First-principles data

YOBr (P4/nmm) | optB88-vdW | cell volume 122.0 Å³ | number of formula units Z 2 | volume per atom 20.33 Å³
Pd8CuZn2 (C2/m) | r²SCAN | unit cell volume 315.5 Å³ | number of formula units Z 2
SrLi2SiTe4 (I222) | PET-MAD-S 1.6 (machine-learned potential) | unit cell volume 477.3 Å³ | number of formula units Z 2
Hf8Sn (I4/mmm) | PET-OMat-S (machine-learned potential) | cell volume 400.9 Å³ | number of formula units Z 2